Calculated properties

With PBE, we obtain for RbScTe2 (R-3m) a crystal density of 4.62 g/cc, an E_hull (compound itself excluded from the hull) of -59 meV atom⁻¹ and a cohesive energy of 3.67 eV atom⁻¹.
With PBEsol, we obtain for NiAs-type SnCu a D(E) averaged from about 0.2 eV below to about 0.2 eV above E_F of 0.469 states/eV per atom, an elastic stiffness coefficient c11 of 74.90 GPa, an elastic stiffness coefficient c12 of 80.82 GPa, an elastic stiffness coefficient c13 of 77.90 GPa, an elastic stiffness coefficient c33 of 139.0 GPa and an elastic stiffness coefficient c44 of -0.89 GPa.